r2SCAN with HSE06 band edges run on AgCu2SbS4 (I-42m, tetragonal), substitutional magnesium on the copper site (Mg_{Cu}), in the growth limit that most favours this defect (remark: further charges may be stable) finished: defect formation energy E^f for a mid-gap Fermi level = 0.53 eV